Simulation summary

[r2SCAN+U+rVV10] Cl₅Li₂Ni (Cmcm, No. 63): net magnetic moment = 0.00 μB/formula unit
[r2SCAN+rVV10] zircon-type ScVO4 (I41/amd): net magnetic moment = 0.00 μB/formula unit
[vdW-DF2] CoNi₈ (I4/mmm, No. 139): net magnetic moment = 6.60 μB/formula unit
[PBE+U] melilite-type Ba₂CoO₇Si₂: net magnetic moment = 0.00 μB/formula unit
[DFT-r2SCAN] orthorhombic BFe₃ (Pnma, No. 62): net magnetic moment = 7.18 μB/formula unit
[DFT-r2SCAN] AuFePSr (P4/nmm, No. 129): net magnetic moment = 0.00 μB/formula unit
[DFT-PBEsol] Co₂Ni₄PdRu (Pmmm, No. 47) (remark: another spin order may be lower): net magnetic moment = 5.91 μB/formula unit
[DFT-PBE] C₂Mn₆SnZn (P4/mmm, No. 123) (remark: another spin order may be lower): net magnetic moment = 8.17 μB/formula unit
[r2SCAN+U] Ba2HfVO6 (I4/mmm): net magnetic moment = 0.00 μB/formula unit
[r2SCAN+U] CoHgO₇V₂ (C2, No. 5): net magnetic moment = 0.00 μB/formula unit
[r2SCAN+rVV10] AgAl₄K₂NaS₈ (P2₁2₁2₁, No. 19): net magnetic moment = 0.00 μB/formula unit
[DFT-r2SCAN] FeS₂Zr₆ (Pnnm, No. 58): net magnetic moment = 0.00 μB/formula unit
[r2SCAN+rVV10] Cs₂In₂Se₆Si (I4/mcm, No. 140): net magnetic moment = 0.00 μB/formula unit
[DFT-r2SCAN] Mn4Ni5Zn (P4/mmm): net magnetic moment = 19.49 μB/formula unit
[SCAN] stannite-type Cu₂MnS₄Sn (remark: other calculations of this phase find no net moment): net magnetic moment = 4.98 μB/formula unit
[DFT (LDA)] Au₂Bi₂CoCu (C2/m, No. 12): net magnetic moment = 0.00 μB/formula unit